Compound; Symmetry; System; Functional; Theoretical band-gap bowing [eV]
Bi2O2Te0.125Se0.875; I4/mmm; random solid solution; HSE; 0.41